Calculated properties

| crystal | symmetry | system | functional | remark | result | experiment |
|---|---|---|---|---|---|---|
| Sc2Ni2Rh4P | I4/mmm | - | r2SCAN | - | L* 81; CIELAB a* (+ red, − green) 0.00; CIE b* 9; C*_ab 9 | - |
| silica (SiO2) | Ama2 | under 4 GPa | HSE06 | - | lattice parameter a 8.091 Å; lattice constant b 8.560 Å; unit-cell parameter c 4.757 Å; mass density 2.423 g/cc; nearest-neighbor distance averaged over all atoms 1.606 Å; minimum first-shell distance around O 1.605 Å | SiO2 (amorphous, fused quartz glass) at ambient pressure: density = 2.2 g/cm³ (293 K) |
| magnesium metasilicate (MgSiO3) | Pbca | at 600 kelvin | r2SCAN | - | phonon thermal conductivity 3.7 W/(m·K); monoisotopic lattice thermal conductivity 3.8 W/(m·K); κ_lat (grain size 100 nm) 3.4 W/(m·K); lattice thermal diffusivity 1.1 mm²/s; isochoric volumetric heat capacity 3.46 MJ/(m³ K); anharmonic phonon linewidth as a percentage of phonon frequency (weighted by heat capacity) 2.5 | - |
| SnGe6Si | P3m1 | at 0.5 GPa | N12 | - | volume 23.6 Å³/atom | - |
| Ba2Pt4SnAs3 | P-4m2 | Mössbauer hyperfine parameters of 119Sn | r2SCAN | - | tin isomer shift referenced to SnO2 or CaSnO3 2.00 mm/s; ΔE_Q(Sn) 1.35 mm/s; principal component of the electric field gradient at the tin site -16.3 ×10²¹ V/m²; asymmetry parameter of the electric field gradient at Sn 0.00 | - |
| Ti2CrAg | P4/mmm | - | r2SCAN | - | g(E_F) 0.62 per eV per atom | - |
| CaBi2O6 | P-31m | - | r2SCAN | - | r2SCAN phonon thermal conductivity in the a direction at 300 K from Boltzmann transport theory 8.21 W/(m·K); BTE-calculated b-direction phonon thermal conductivity κ_ph at 300 K in r2SCAN 8.21 W/(m·K); lattice thermal conductivity along the c axis at 300 K (BTE, r2SCAN) 3.73 W/(m·K); MFP below which phonons contribute 50% of κ_lat at 300 K (r²SCAN, BTE) 35.6 nm; mean κ_lat at 300 K with no phonon–isotope scattering (r2SCAN phonon BTE) 6.74 W/(m·K); fractional four-phonon contribution to the inverse lifetime of heat-carrying phonons at 300 K from Boltzmann transport theory at the r2SCAN level 4.3 % | - |
| CsVMo2O8 | P-3m1 | - | r2SCAN+U | - | magnetic moment per atom 0.00 Bohr magnetons per atom | - |
| Nb2AlB6 | P6/mmm | - | r2SCAN | - | Al quadrupolar coupling constant C_Q (absolute value) 2.85 MHz; max. NQR freq. (Al) 0.856 MHz; principal component of the electric field gradient at the boron site 0.42 ×10²¹ V/m²; asymmetry parameter of the electric field gradient at B 0.76; B quadrupolar coupling constant C_Q (absolute value) 0.415 MHz; max. NQR freq. (B) 0.227 MHz | - |
| La3SnO | Pm-3m | - | LDA | - | minimum optical phonon frequency ω_min at the Γ point (imaginary modes negative) 94.85 cm-1 | - |
| SrBe4SnO7 | F-43m | - | r2SCAN+rVV10 | - | mass density 4.96 g/cc; energy above the convex hull of competing phases 6 meV atom⁻¹; atomisation energy per atom 6.02 eV/atom | - |
| Ba3Ta2O7 | I4/mmm | - | HSE06 | - | computed E_gap 0.00 eV | - |
| BaZnGa2Sn | Imm2 | - | r2SCAN | - | computed SOC-corrected band gap 0.00 eV | - |
| AgInSiSe4 | I-4 | - | r2SCAN and r2SCAN+rVV10 | signs depend on the cell's orientation | bare electronic contribution to r41 -2.95 pm/V; bare electronic contribution to r63 -2.91 pm/V; bare electronic contribution to r13 2.03 pm/V; bare electronic contribution to r51 2.06 pm/V | - |
| BaAu2O2 | I41/amd | neutral missing gold atom, 30-atom supercell, elemental reference states | LDA | doubtful: it includes the strain energy of another functional's geometry | E_f 0.98 eV | - |
| Fe6Al2B | Fm-3m | double counting: fixed, bands: r2scan, kelvin: 600 | r2SCAN+DMFT at 600 K with a fixed double counting, paramagnetic | - | DMFT-calculated electronic gap of the paramagnet 0.0 eV | - |
| LiGaTi2O6 | R3 | - | r2SCAN | - | shear modulus 84 GPa; Young's modulus of elasticity 216 GPa | - |
| tetragonal tin monophosphide | - | - | r2SCAN, from the Fermi surface | - | ⟨ħω_p⟩ 7.41 eV | - |
| (11-20)-oriented PbVAsO6 surface | P312 | d_slab = 10.0 Å | HISS+SOC | - | computed minimum direct band gap 3.470 eV | - |
| RbLiPbSe2 | C2/m | - | r2SCAN+rVV10 | - | monolayer E_vac − E_VBM 4.55 eV; electron affinity of the monolayer 2.35 eV; single-layer thickness (outermost atoms, center to center) 6.04 Å; repeat distance per layer in the bulk 7.62 Å; shortest interlayer contact distance d_min 3.46 Å | - |
| La4Mg3Co2 | P2/m | - | r2SCAN | - | magnetic moment per atom 0.00 Bohr magnetons per atom | - |
| Sr2MnNbO6 | C2/m | - | r2SCAN+U | - | logarithmic volume derivative of the magnetic moment 0.22; incompressibility K 154 GPa | - |
| MnRuIr4 | Pmmm | - | r2SCAN | - | ρλ figure of merit along the worst transport axis 11.1 ×10⁻¹⁶ Ω m² | - |
| Ge2BiSbSe5 | Cm | uniaxial strain ε = -0.5% along [100] | r2SCAN | - | first-shell Se bond distance (max.) 3.470 Å | - |
| MoZn5Al8 | I-4m2 | - | r2SCAN | - | interband ε_2 averaged over 800–2500 nm 49 | - |
| AlAsS3 | C2/m | - | r2SCAN+rVV10 | - | incompressibility K 20.2 GPa | - |
| (10-12)-oriented EuAgP surface | P63/mmc | AgP termination above 2 Eu | r2SCAN | - | directionally averaged tensile surface stress 0.5 N/m | - |
| CoPt2Te6 | C2/m | - | r2SCAN+rVV10 | - | ρλ figure of merit along the worst transport axis 53.3 ×10⁻¹⁶ Ω m² | - |
| Sb2S2Te | R-3m | - | rev-vdW-DF2 | - | minimum optical phonon frequency ω_min at the Γ point (imaginary modes negative) 51.15 cm-1 | - |
| Cd2InMo3Se8 | R-3m | - | PBEsol+U, on the structure from r2SCAN, of the electrons alone, at long wavelengths | - | Δn 0.051; index of refraction (n) 3.049 | - |
| Ni3Pt5Si4 | I-42m | I-42m chemical order, 58% hetero-pairs | optPBE-vdW | - | computed E_gap 0.00 eV | - |
| Mg2NiIr3Si4 | P-4m2 | - | r2SCAN | - | g(E_F) 0.37 per eV per atom | - |